{"formula": "Mn2FeCoC4", "sg": "I-4", "case": "-2.4% uniaxial strain along [001]", "xc": "PBEsol+DMFT", "coefficient of the T-linear term in the electronic heat capacity [mJ/(mol K²)]": 28.296}
{"formula": "ScNb2Al4", "sg": "I4/mmm", "xc": "PBEsol+DMFT", "coefficient of the T-linear term in the electronic heat capacity [mJ/(mol K²)]": 7.462}